Simulation summary

1. HfNi2P2 (P-3m1): r2SCAN absorptive part of the interband relative permittivity at 0.5 eV 71, absorptive part of the interband relative permittivity at 0.75 eV 25, absorptive part of the interband relative permittivity at 1 eV 16, absorptive part of the interband relative permittivity at 1.25 eV 14, absorptive part of the interband relative permittivity at 1.5 eV 12, absorptive part of the interband relative permittivity at 2 eV 13